Simulation summary

At the r²SCAN level, tetragonal Al5 Hf1 Mn1 Ni1 (space group No. 107) shows a fractional change in magnetic moment per fractional change in volume of 1.24 and an incompressibility K of 119 GPa.
At the r²SCAN+rVV10 level, monoclinic Cu1 Hf1 Ta1 Te5 (space group No. 12) (ISPIN = 1) shows a formation energy per atom of -0.54 eV atom⁻¹.
According to r²SCAN+rVV10, orthorhombic Mg1 Se3 Sr2 (space group No. 62) has a 4p orbital population per Se atom (occupied states) of 5.4 and an occupied Se 4p band center relative to the valence band maximum of -1.57 eV.
According to r²SCAN+DMFT at 600 K with a fixed double counting, rhombohedral C13 Mn1 Ti15 (space group No. 160) (double counting: fixed, bands: r2scan, kelvin: 600) has a DMFT magnetic-ion character of the band-edge states (lesser of the two edge values, 0 if there is no gap or a broad band defines it) of 0.00 %.
According to PET-OMAD-S (machine-learned potential), Ca2SnTe3 (space group Immm) has a lowest zone-center optical phonon frequency (negative if imaginary) of 45.87 cm⁻¹.
At the HSE06 level, monoclinic Cd1 Hg1 O2 (space group No. 12) shows a calculated E_g of 1.94 eV.
At the r²SCAN with HSE06 band edges level, interstitial H in La2Si2O7 (space group C2/m) (in the growth that favours it most) shows a defect formation energy at the valence band maximum (q = +1) of -2.19 eV and a defect formation energy at the valence band maximum (q = -1) of 5.80 eV.
At the r²SCAN level, rhombohedral N8 Sc3 Ti1 Zr3 (space group No. 166) shows a real part of the relative permittivity at 633 nm of 7.0 and an imaginary relative permittivity (2nk) at 633 nm of 0.82.
According to r²SCAN+rVV10, SnS(100) grown on cubic LaAlO₃(110) has a work of separation W_sep of 0.642 J/m^2, a closest atomic contact across the interface of 2.21 angstrom and an interfacial dipole energy of 0.163 eV.
At the r²SCAN+rVV10 level, tetragonal Br4 Cs2 I2 Pd1 (space group No. 139) shows an electron band mass of 0.19 m_0.
According to r²SCAN, Y3Rh5B2 (space group P4/mbm) has an interband ε_2 at 3 eV of 10 and an interband ε_2 at 5 eV of 10.
At the r²SCAN level, TaCo2Ru (space group P4/mmm) shows an interband ε_2 at 3 eV of 25 and an interband ε_2 at 5 eV of 11.
According to r²SCAN+rVV10, orthorhombic As1 Cu1 Te3 (space group No. 36) (for T = 300 K) has a percentage ratio of third-order to harmonic forces under classical thermal sampling of 24, a percent 4-phonon contribution to τ⁻¹ of heat-carrying phonons of 12 and a percentage contribution of tunneling to thermal conductivity of 20.
At the r²SCAN level, hexagonal Al1 C2 Si1 V4 (space group No. 187) shows a formation energy per atom of -0.59 eV atom⁻¹.
According to r²SCAN+rVV10, Cs₂AgBiCl₆ double perovskite has a calculated minimum vertical gap between the valence and conduction bands of 3.16 eV and a calculated band gap with SOC of 1.70 eV. Experiment gives it a band gap of 2.77 eV (elpasolite (double perovskite), powder, indirect).
According to GGA-PBEsol, Ti2CoCuAl4 (space group R-3m) (+1% biaxial strain in the (11-20) plane, other dimensions held) has a DOS within ~0.2 eV of E_F of 0.850 states/eV per atom, an E_strain of 2.301 meV atom⁻¹ and an average in-plane stress (tensile positive) of 2.662 GPa.